Calculated properties

HSE06 run on triclinic Lu3GeV7WO24 (space group P1, No. 1) finished: formation energy = -2.7 eV atom⁻¹
PBEsol+D3 run on rhombohedral PbHg3S3Te (space group R3m, No. 160) (remark: doubtful: it includes the strain energy of another functional's geometry) finished: formation energy = -0.2 eV atom⁻¹
HSE06 run on rhombohedral InGa4N2As3 (space group R3m, No. 160) (remark: doubtful: it includes the strain energy of another functional's geometry) finished: formation energy = 0.0 eV atom⁻¹
r2SCAN run on rhombohedral HfTa4C3 (space group R-3m, No. 166) finished: formation energy = -0.8 eV atom⁻¹